First-principles data

KCuSi₁₀O₂₁ (space group No. 13); r²SCAN+rVV10; magnetic moment 0.00 μB/formula unit
BeP₂O₄F₄ (space group No. 98); r²SCAN+rVV10; magnetic moment 0.00 μB/formula unit
LiNbO3-type LiTaO₃; PBE0; magnetic moment 0.00 μB/formula unit
Zr₅Ge₂Te₂ (space group No. 64); r²SCAN+rVV10; magnetic moment 0.00 μB/formula unit
Ti₂MnSi₂ (space group No. 71); r²SCAN; magnetic moment 0.00 μB/formula unit
Hf₂Cr₃CN₄ (space group No. 166); LDA (remark: another spin order may be lower); magnetic moment 7.72 μB/formula unit
Li₃PtBi (space group No. 160); r²SCAN; magnetic moment 0.00 μB/formula unit
RbTlScInO₄ (space group No. 10); HSE; magnetic moment 0.00 μB/formula unit